Computed values

According to ωB97X, EuCuSF in P4/nmm has a magnetization M of 1.75 μB/atom.

According to r²SCAN+U+rVV10, Cl5 Mn1 Rb2 in I4mm has a magnetization M of 0.50 μB/atom.

According to DFT (r2SCAN), Hf5Sn4 in P63/mcm has a magnetization M of 0.00 μB/atom.

According to DFT (r2SCAN), O16 Ta3 Ti2 V3 in P-1 (remark: the magnetic order is undecided) has a magnetization M of 0.00 μB/atom.

According to DFT (r2SCAN), C1 Np1 O5 Tl1 in P6<sub>3</sub>/mmc has a magnetization M of 0.00 μB/atom.

At the SOGGA11 level, Fe1 H1 Zr1 in Pmma shows a magnetization M of 0.32 μB/atom.

According to r²SCAN+U, RaSrCuO3 in C2/m has a magnetization M of 0.00 μB/atom.

At the DFT (r2SCAN) level, Cs1 F2 in I4/mmm shows a magnetization M of 0.00 μB/atom.

At the hybrid DFT (HSE06) level, Ni2 Si2 U1 in P4/nmm shows a magnetization M of 0.45 μB/atom.

At the DFT (r2SCAN) level, Ba2 N3 V1 in Cmce shows a magnetization M of 0.00 μB/atom.

According to DFT (r2SCAN), Sc1 Y1 in P-3m1 has a magnetization M of 0.67 μB/atom.

According to DFT (r2SCAN), Ag4 Ti1 Zn5 in P4/mmm has a magnetization M of 0.10 μB/atom.